- V2RhC (11-20) surface (space group P63/mmc, No. 194), 5.7 Å film: PBEsol+DMFT electronic heat capacity coefficient γ 13.512 mJ/(mol K²)
- TiFe2Pd8 (space group C2/m, No. 12): r²SCAN energy above hull 36 meV/atom, cohesive energy 4.57 eV/atom, states at Fermi level 0.54 per eV per atom, unenhanced Sommerfeld coefficient 14.1 mJ/(mol K²), density 10.5 g/cm³
- ScFeGe (space group P-62m): r²SCAN isochoric heat capacity (50 K) 14.7 J/(mol K), isochoric heat capacity (100 K) 42.3 J/(mol K), isochoric heat capacity (200 K) 63.9 J/(mol K), isochoric heat capacity (298 K) 69.6 J/(mol K), isochoric heat capacity (600 K) 73.5 J/(mol K), isochoric heat capacity (1000 K) 74.4 J/(mol K)
- YFeB (space group P4/nmm, No. 129), double counting: fixed, bands: pbesol, kelvin: 600: PBEsol+DMFT at 600 K with a fixed double counting magnetic ions' share of the states at the poorer edge of the gap by DMFT, taken as 0 if there is no gap or a wide band sets it 0.00 %, electronic heat capacity coefficient by DMFT 17.7 mJ/(mol K²)
- TaCrIr10 (space group C2/m): PBEsol+DMFT electronic heat capacity coefficient γ 29.05 mJ/(mol K²)
- HfRh (space group Pm-3m, No. 221): r²SCAN vibrational entropy (50 K) 16.6 J/(mol K), vibrational entropy (100 K) 41.2 J/(mol K), vibrational entropy (200 K) 72.6 J/(mol K), vibrational entropy (298 K) 91.8 J/(mol K), vibrational entropy (600 K) 126.4 J/(mol K), vibrational entropy (1000 K) 151.8 J/(mol K)
- melt-quenched amorphous Si30.9Ba8.2Mg3.9O23.4N33.7: r2SCAN+rVV10 (remark: a learned potential made the glass) vibrational entropy at 300 K 1.83 k_B per atom, zero-point energy 95.8 meV/atom
- InGa2Sn2 (space group P4/mbm, No. 127): r²SCAN energy above hull 169 meV/atom, cohesive energy 2.75 eV/atom, states at Fermi level 0.48 per eV per atom, unenhanced Sommerfeld coefficient 5.70 mJ/(mol K²), density 6.80 g/cm³, formation energy with spin-orbit coupling 0.171 eV/atom
- Mg5Bi2 (space group C2/c, No. 15): r2SCAN+rVV10 energy above hull 146 meV/atom, cohesive energy 2.10 eV/atom, states at Fermi level 0.38 per eV per atom, unenhanced Sommerfeld coefficient 6.30 mJ/(mol K²), density 5.11 g/cm³, formation energy with spin-orbit coupling -0.059 eV/atom
- TiSn2O4 (space group P42/mbc, No. 135): r2SCAN, harmonic, at constant volume harmonic heat capacity at 298 K by r2SCAN 141.4 J/(mol K)
- YPt2Al (space group P63/mmc, No. 194): r²SCAN energy above hull 18 meV/atom, cohesive energy 6.03 eV/atom, states at Fermi level 0.49 per eV per atom, unenhanced Sommerfeld coefficient 4.56 mJ/(mol K²), density 11.27 g/cm³, formation energy with spin-orbit coupling -1.234 eV/atom
- Na2Sn3O7 (space group Pnma, No. 62): r2SCAN, harmonic ratio of the lowest phonon gap's upper edge to its lower (1 if there is no gap) by r2SCAN 1.03, zero-point energy by r2SCAN 62.4 meV per atom, vibrational entropy at 298 K by r2SCAN 253 J/(mol K)
- dimanganese nitride (Mn2N) (space group Pnnm, No. 58): PBEsol+DMFT electronic heat capacity coefficient γ 50.52 mJ/(mol K²)
- ErNiGa5 (space group P4/mmm, No. 123): PBEsol+DMFT electronic heat capacity coefficient γ 5.922 mJ/(mol K²)
- LaY2Co2B2O3 (space group I4/mmm, No. 139), +0.5% biaxial strain in the (001) plane: PBEsol+DMFT electronic heat capacity coefficient γ 8.07 mJ/(mol K²)
- Hf5TiN5 (100) surface (space group C2/m, No. 12), 4.7 Å film: PBEsol+DMFT electronic heat capacity coefficient γ 15.93 mJ/(mol K²)
- BaAg8Zn4 (space group I4/mmm, No. 139): r²SCAN energy above hull 27 meV/atom, cohesive energy 2.48 eV/atom, states at Fermi level 0.38 per eV per atom, unenhanced Sommerfeld coefficient 11.6 mJ/(mol K²), density 8.75 g/cm³
- InGaN2 (space group Pmc21): r²SCAN isochoric heat capacity (50 K) 12.8 J/(mol K), isochoric heat capacity (100 K) 32.0 J/(mol K), isochoric heat capacity (200 K) 57.6 J/(mol K), isochoric heat capacity (298 K) 74.0 J/(mol K), isochoric heat capacity (600 K) 91.6 J/(mol K), isochoric heat capacity (1000 K) 96.8 J/(mol K)
- ScTi2N2 (010) surface (space group Immm, No. 71), 4.1 Å film: PBEsol+DMFT electronic heat capacity coefficient γ 8.835 mJ/(mol K²)
- Cu4Au3 (space group Immm): r²SCAN energy above hull 4 meV/atom, cohesive energy 3.74 eV/atom, states at Fermi level 0.28 per eV per atom, unenhanced Sommerfeld coefficient 4.55 mJ/(mol K²), density 14.2 g/cm³, formation energy with spin-orbit coupling -0.060 eV/atom
- LaAs2 (space group P21/c): r2SCAN+rVV10 isochoric heat capacity (50 K) 27.3 J/(mol K), isochoric heat capacity (100 K) 54.0 J/(mol K), isochoric heat capacity (200 K) 68.4 J/(mol K), isochoric heat capacity (298 K) 71.7 J/(mol K), isochoric heat capacity (600 K) 74.1 J/(mol K), isochoric heat capacity (1000 K) 74.7 J/(mol K)
- Al2GaN3 (space group P-3m1, No. 164): PET-OMAD-S (machine-learned potential) entropy at 298.15 K 81.36 J/(mol K)
- Ba2ZnSb2 (space group Ibam, No. 72): r2SCAN+rVV10 vibrational entropy (50 K) 42.5 J/(mol K), vibrational entropy (100 K) 105.0 J/(mol K), vibrational entropy (200 K) 183.5 J/(mol K), vibrational entropy (298 K) 232.0 J/(mol K), vibrational entropy (600 K) 318.0 J/(mol K), vibrational entropy (1000 K) 381.5 J/(mol K)
- YPtSn2 (space group P4/nmm, No. 129): r²SCAN energy above hull 85 meV/atom, cohesive energy 4.88 eV/atom, states at Fermi level 0.29 per eV per atom, unenhanced Sommerfeld coefficient 2.72 mJ/(mol K²), density 9.23 g/cm³, formation energy with spin-orbit coupling -0.786 eV/atom